crystal, symmetry, theory, result
tetragonal GaSb, No. 136, PBEsol, unit cell volume (Z = 4) 241.7 Å³
trigonal Cd2OS, No. 156, rev-vdW-DF2, unit cell volume 84.40 Å³; number of formula units Z 1; volume per atom 21.10 Å³
orthorhombic In2O8PW, No. 65, r2SCAN, unit cell volume (24 atoms) 263.0 Å³
Fe3Ir2, C2/m, r2SCAN, unit cell volume 130.1 Å³; number of formula units Z 2; volume per atom 13.01 Å³